MACE-MPA-0 (machine-learned potential) gives NbMnGa (I4mm) a unit-cell volume of 87.61 Å³, a number of formula units Z of 2 and a volume per atom of 14.60 Å³.

DFT-r2SCAN gives YRhB₂O₆ (C2/c) a volume of the conventional unit cell of 367.6 Å³ and a number of atoms in the cell of 40.

HSEsol+SOC gives CoGe₂ (P4₂/mnm) a volume of the unit cell (6 atoms) of 94.91 Å³.

PET-OMAD-S (machine-learned potential) predicts that CuIn₂Sb₂ (P2₁/c) has a cell volume (Z = 2) of 234.5 Å³ and a volume per atom of 23.45 Å³.

DFT-r2SCAN gives LuPd₃Au (Cm) a conventional cell volume (Z = 2) of 170.1 Å³.

MACE-MPA-0 (machine-learned potential) predicts that CaSrRu₂O₆ (Fm3̄m) has a unit cell volume of 496.5 Å³ and a number of formula units Z of 4.

DFT-HSE06 gives ZrO2 (Pca21) a unit-cell volume (12 atoms) of 135.6 Å³.

r2SCAN+rVV10 gives Cs₃K₂NaI₆ (C2/m) a unit cell volume of 1134 Å³, a number of formula units Z of 2 and a volume per atom of 47.24 Å³.

MACE-MPA-0 (machine-learned potential) gives MgZnO₂ (P4/mmm) a conventional cell volume of 43.69 Å³ and a number of formula units Z of 1.

DFT-PBEsol predicts that La₆As₂SbBiP₂ (C2/m) has a conventional cell volume of 716.7 Å³ and a number of atoms in the cell of 24.

DFT-HSE06 gives YSn₂N₃ (I4/mmm) a unit cell volume of 171.1 Å³, a number of formula units Z of 2 and a volume per atom of 14.26 Å³.

MACE-MPA-0 (machine-learned potential) predicts that SrYSi (P4/nmm) has a unit cell volume of 178.6 Å³, a number of atoms in the cell of 6 and a volume per atom of 29.77 Å³.